Calculated properties

ordered GdAgSe$_{0.5}$S$_{1.5}$ in Cm, No. 8 was studied in r²SCAN, where its separation of the two highest valence bands in the VBM spin channel equals 0.44 eV. Within r²SCAN+U, Ca$_5$Co$_2$Sc$_2$O$_{12}$ in C2, No. 5 is found to have a separation of the two highest valence bands in the VBM spin channel of 0.02 eV.